CuLi₃O₂F₂ in #12 by r²SCAN+rVV10 => magnetic moment 0.00 μB/formula unit
Sn₂FeMnSr₂ in #129 by DFT (r2SCAN) => magnetic moment 0.00 μB/formula unit
Li7Si2 in P-3m1 by DFT-PBE => magnetic moment 0.00 μB/formula unit
HgAg₂F₈ in #124 by DFT (r2SCAN) => magnetic moment 0.00 μB/formula unit
Ni₂Bi₄O₉ in #33 by r²SCAN+U => magnetic moment 0.00 μB/formula unit
TbSF in #194 by DFT-PBE (remark: 4f moments left out) => magnetic moment 0.00 μB/formula unit
NaSn2As2 in R-3m by DFT (r2SCAN) => magnetic moment 0.00 μB/formula unit
Mg₂ErNa in #225 by DFT-PBEsol (remark: 4f moments left out) => magnetic moment 0.00 μB/formula unit
MnSnS₃ in #11 by DFT (LDA) (remark: another spin order may be lower) => magnetic moment 2.63 μB/formula unit
YRuIn2 in Cmcm by DFT (r2SCAN) => magnetic moment 0.00 μB/formula unit
CuRh₅Fe₂ in #139 by DFT-PBEsol => magnetic moment 0.00 μB/formula unit
PdFeLa₂O₆ in #148 by DFT (r2SCAN) (remark: not the ground state) => magnetic moment 4.0 μB/formula unit
Mn₃Li₂Cs₃Se₆ in #22 by DFT (r2SCAN) (remark: the magnetic order is undecided) => magnetic moment 14.0 μB/formula unit
HgTl₂O₂ in #12 by rev-vdW-DF2 => magnetic moment 0.00 μB/formula unit
AuBa₂PF₂ in #194 by DFT (r2SCAN) => magnetic moment 0.00 μB/formula unit
VSe in #194 by DFT (r2SCAN) => magnetic moment 0.00 μB/formula unit
Hf₆SrCsN₉ in #5 by DFT (r2SCAN) => magnetic moment 0.00 μB/formula unit
Zn₉Pd₂Ce in #141 by DFT (r2SCAN) (remark: the magnetic order is undecided) => magnetic moment 0.00 μB/formula unit
Mo₂Hf in #227 by optB86b-vdW => magnetic moment 0.00 μB/formula unit
NiPdCoFe in #47 by RPBE (remark: another spin order may be lower) => magnetic moment 5.56 μB/formula unit
NiCuGe₃O₈ in #8 by DFT-PBEsol (remark: another spin order may be lower) => magnetic moment 3.00 μB/formula unit
Y6Co2Ir in C2/m by DFT (r2SCAN) => magnetic moment 0.00 μB/formula unit
SnAg₃Ni₁₂ in #123 by DFT-PBEsol (remark: another spin order may be lower) => magnetic moment 4.18 μB/formula unit
C15 Os₂La in #227 by r²SCAN+rVV10 => magnetic moment 0.00 μB/formula unit
PtMgTe in #216 by r²SCAN+rVV10 => magnetic moment 0.00 μB/formula unit
luberoite (Pt₅Se₄) by DFT (r2SCAN) => magnetic moment 0.00 μB/formula unit
AuFe₄Sc in #216 by HISS (remark: another spin order may be lower) => magnetic moment 10.42 μB/formula unit
B2 RuZr in #221 by DFT-PBE => magnetic moment 0.00 μB/formula unit
Re₂Ta in #139 by DFT (r2SCAN) => magnetic moment 0.00 μB/formula unit
RaCO3 in P21/m by r²SCAN+rVV10 => magnetic moment 0.00 μB/formula unit
AlScY in #63 by DFT (r2SCAN) => magnetic moment 0.00 μB/formula unit
Ti2NbBi in P42/mmc by DFT (r2SCAN) => magnetic moment 1.77 μB/formula unit